* B2 AgZn: r²SCAN clean-limit London penetration depth (r2SCAN, with any spin-orbit correction) 24 nm, r2SCAN superconducting coherence length in the clean limit, including any spin-orbit correction 10448 nm, λ × mean-squared phonon energy 58.2 meV², logarithmic average phonon frequency ω_log in r2SCAN, including any spin-orbit correction 9.1 meV
* La₇Rh₅ [C2/m]: r²SCAN clean-limit London penetration depth (r2SCAN, with any spin-orbit correction) 88 nm, r2SCAN superconducting coherence length in the clean limit, including any spin-orbit correction 389 nm, λ × mean-squared phonon energy 38.9 meV², logarithmic average phonon frequency ω_log in r2SCAN, including any spin-orbit correction 6.4 meV